DFT results

According to self-consistent phonons (a learned potential corrected by r2SCAN, on DFT's structure as the potential relaxed it when warm), TlCuSb2Te4 (R3m, #160) (temperature: 600) has a SCPH lattice vibrational free energy at 600 K (r2SCAN-corrected machine-learned force field) of -266.2 meV atom⁻¹, a SCPH vibrational entropy S_vib at 600 K (r2SCAN-corrected potential) of 542.4 J/(mol K) and an anharmonicity score at 600 K for classical nuclei from SCPH with an r²SCAN-corrected ML potential of 0.50.